Simulation summary

## carborundum [P-4m2]
optB88-vdW results
unit cell volume: 88.49 Å³
number of formula units Z: 4
volume per atom: 11.06 Å³